First-principles data

DFT-r2SCAN predicts that AlN in Pbam has a magnetic moment per atom of 0.00 μ_B/atom.

r2SCAN+rVV10 predicts that Ag1 La1 Se2 in P212121 has a b-axis hole effective mass of 0.61 m_e, an effective mass of holes in the c direction of 0.82 m_e and an a-axis hole mass mh,a of 0.99 m_e.

DFT-r2SCAN predicts that B2 F8 In1 Na1 in P-3 has an effective mass of electrons of 1.00 m_e.

DFT-r2SCAN predicts that Co3 Mo1 Nb1 Ru1 in R3m has an electronic density of states near the Fermi level (within about 0.2 eV) of 0.968 states/eV per atom, a spin polarization P close to the Fermi level of -19.58 % and a maximum spin magnetic moment on a single atom of 1.696 μB.

r2SCAN+rVV10 predicts that I4/mmm In(101) on Pm-3m YbIn(111), fit 3 has a work of separation (WoS) of 1.59 J m-2, a minimum atom–atom distance between film and substrate of 3.09 Å and a work function of In minus that of YbIn of 1.42 eV.

DFT-r2SCAN predicts that Cu1 Ge1 Pd1 Pt1 in F-43m has a Fermi-level DOS including spin-orbit effects of 0.46 per eV per atom.

DFT-r2SCAN predicts that Mg1 Sr4 in I4/mmm has a ρ of 2.53 g cm⁻³.

r2SCAN-L gives VMo2CrO6 in R3 (remark: doubtful) a maximum spin magnetic moment on a single atom of 1.900 μB.

DFT-r2SCAN gives Zr2Ni2Cu2InAl in P-4m2 a Zr 4d orbital occupancy per atom of 3.3, a barycentre of the filled part of the Zr 4d band referenced to the Fermi energy of -2.49 eV, a Ni 3d orbital occupancy per atom of 8.9, a barycentre of the filled part of the Ni 3d band referenced to the Fermi energy of -1.84 eV, a Cu 3d orbital occupancy per atom of 9.7 and a barycentre of the filled part of the Cu 3d band referenced to the Fermi energy of -3.47 eV.

DFT-r2SCAN gives Mg_{Cu}-V_{O} in cuprite (Cu2O) (remark: the host may rearrange around Mg_Cu(-1)) an E_bind for Mg_{Cu}⁻ + V_{O}⁰ -> (Mg_{Cu}-V_{O})⁻ (> 0 is attractive) of 0.43 eV.

DFT-r2SCAN predicts that La2PdAl7 in I41md has a R(450 nm) of 59 %, a R(550 nm) of 59 %, a R(633 nm) of 60 % and a R(650 nm) of 60 %.

DFT-r2SCAN gives NiPt2Cu4 in P1 a calculated Eg^SOC of 0.00 eV.

DFT-r2SCAN predicts that Fe3 H2 N3 in P1 has a shear modulus of 29 GPa and an E-modulus of 75 GPa.

HSE06 + spin-orbit coupling gives electrons in CaZn(SO4)2 in C2/m an absolute Seebeck coefficient S(T = 600 K) at doping level N = 1e+18 cm⁻³ of -503 uV/K, an absolute Seebeck coefficient S(T = 600 K) at doping level N = 1e+19 cm⁻³ of -307 uV/K and an absolute Seebeck coefficient S(T = 600 K) at doping level N = 1e+20 cm⁻³ of -131 uV/K.

BEEF-vdW predicts that La3Ge in I4/mmm has an electronic density of states near the Fermi level (within about 0.2 eV) of 1.325 states/eV per atom and a Fermi-surface average of vF of 3.621 10⁵ m/s.

r2SCAN+rVV10 predicts that Cr3 Ga1 Te8 Zn2 in R-3m has a relative change in magnetic moment per unit volumetric strain, (dM/M)/(dV/V) of 0.59 and a bulk modulus under hydrostatic loading of 58.9 GPa.

PBEsol+DMFT at 600 K with a fixed double counting gives Al8 Co1 Fe4 Ni1 Pd2 in I4/mmm (double counting: fixed, bands: pbesol, kelvin: 600) a magnetic-ion PDOS normalized to the total DOS at the poorer DMFT gap edge (0 when the gap is absent or determined by a wide band) of 0.00 %.

DFT-r2SCAN gives Eu1 S8 Zr4 in R-3m a volume per atom of 24.3 Å³ per atom.

DFT-PBEsol predicts that Li10 P2 Se12 Si1 in P42mc (+0.5% uniaxial strain along [100]) (remark: doubtful) has a mh* (harmonic average over directions) of 1.726 m_e.

DFT-HSE06 predicts that I6 Mn1 Rb2 in Fm-3m has a calculated single-spin-channel band gap of 3.19 eV.

r2SCAN shifted to the HSE06 gap predicts that Ag1 O6 Te1 Zr1 in C2/c has a calculated absorption onset energy minus bandgap of 0.21 eV, a direct-transition absorption onset at α = 10 × 10⁴ cm⁻¹ of 2.22 eV, a direct optical absorption coefficient α at λ = 589 nm of 1.0 per μm and an ideal solar cell efficiency for a 0.5 μm thick absorber with direct absorption only of 16.9 %.

DFT-r2SCAN predicts that O6 Ta1 Ti1 Y1 in P-31c has a dE_g/dP of 13.1 meV/GPa, a calculated volume deformation potential of the band gap aV of -2.10 eV, a calculated slope of the minimum direct gap vs. ln(V/V0) of -2.28 eV and a bulk modulus under hydrostatic loading of 160 GPa.

r2SCAN+rVV10 predicts that glassy zirconium silicon oxide (Zr0.83Si0.17O2) (remark: a learned potential made the glass; this method failed its lab check; its conductivities tend to be low) has a kAF (T = 600 K) of 1.14 W/(m·K).

DFT-r2SCAN predicts that Au2 Ge4 Pd2 Sr3 in Immm has a R(450 nm) of 47 %, a R(550 nm) of 56 %, a R(633 nm) of 55 % and a R(650 nm) of 55 %.